First-principles data

monoclinic Li3BN2, Li-site vacancy, site 4e at 0.25 0.51 0.12 | r2SCAN with HSE06 band edges (remark: further charges may be stable) | zero-phonon line energy E_ZPL for capture of an electron by the defect with charge 0 3.80 eV | lattice reorganization energy λ (e⁻ capture, initial q = 0) 0.69 eV | ⟨ħω⟩ (e⁻ capture, initial q = 0) 89 meV | lower bound on the Huang–Rhys factor S for electron capture in charge state 0 7.8 | classical electron capture barrier ΔEb (initial charge 0) 3.52 eV | photoluminescence peak energy for radiative recombination of a conduction-band electron with the defect in charge state 0 3.11 eV
ordered Hf0.25Zr0.75O2 [I-42m], Nb-for-Zr substitution, site 4d at 0 0.5 0.25 | DD-RSH-CAM | ZPL position for hole capture by a center of charge 0 4.36 eV | reorganization energy for hole capture by the q = 0 defect 1.19 eV | mean phonon energy of the q → q + 1 hole-capture transition with q = 0 72 meV | HR factor S, lower limit (h⁺ capture, charge state 0) 16.5 | classical barrier ΔEb for non-radiative hole capture in the 0 charge state 2.10 eV | emission maximum assuming radiative hole capture by a center of charge 0 3.17 eV
In2Sr2O5 [C2/m], Mn-for-In substitution | r2SCAN with HSE06 band edges (remark: further charges may be stable) | ZPL position for hole capture by a center of charge 0 1.80 eV | classical barrier ΔEb for non-radiative hole capture in the 0 charge state 0.07 eV
ZnTe [F-43m], O on Te's site | r2SCAN+rVV10 with HSE06 band edges | ZPL position for hole capture by a center of charge -1 1.62 eV | reorganization energy for hole capture by the q = -1 defect 0.11 eV | emission maximum assuming radiative hole capture by a center of charge -1 1.50 eV | emission linewidth at room temperature for hole capture by the -1 charge state 0.18 eV
Ag2CdSiTe2Se2 [C2], Fe on Cd's site | r2SCAN+rVV10 with HSE06 band edges | zero-phonon line energy E_ZPL for capture of an electron by the defect with charge +1 1.17 eV | lattice reorganization energy λ (e⁻ capture, initial q = +1) 0.09 eV | photoluminescence peak energy for radiative recombination of a conduction-band electron with the defect in charge state +1 1.08 eV | emission linewidth at room temperature for electron capture by the +1 charge state 0.16 eV
R-Nb2O5 [C2/m], C-for-O substitution, site 2a at 0 0 0 | DD-RSH-CAM | ZPL position for hole capture by a center of charge +3 3.49 eV | reorganization energy for hole capture by the q = +3 defect 1.04 eV | mean phonon energy of the q → q + 1 hole-capture transition with q = +3 104 meV | HR factor S, lower limit (h⁺ capture, charge state +3) 10.0 | classical barrier ΔEb for non-radiative hole capture in the +3 charge state 1.44 eV | emission maximum assuming radiative hole capture by a center of charge +3 2.45 eV
Y2CaO4 [Cmcm], O-site vacancy, site 4c at 0 0.47 0.25 | r2SCAN with HSE06 band edges (remark: further charges may be stable) | ZPL position for hole capture by a center of charge +1 3.01 eV | mean phonon energy of the q → q + 1 hole-capture transition with q = +1 47 meV | emission maximum assuming radiative hole capture by a center of charge +1 1.98 eV
Ti4Ag2O9 [C2/m], Ag-site vacancy, site 4i at 0.02 0 0.38 | r2SCAN with HSE06 band edges (remark: further charges may be stable) | zero-phonon line energy E_ZPL for capture of an electron by the defect with charge 0 2.42 eV | lattice reorganization energy λ (e⁻ capture, initial q = 0) 0.65 eV | ⟨ħω⟩ (e⁻ capture, initial q = 0) 64 meV | classical electron capture barrier ΔEb (initial charge 0) 1.20 eV | photoluminescence peak energy for radiative recombination of a conduction-band electron with the defect in charge state 0 1.77 eV | emission linewidth at room temperature for electron capture by the 0 charge state 0.52 eV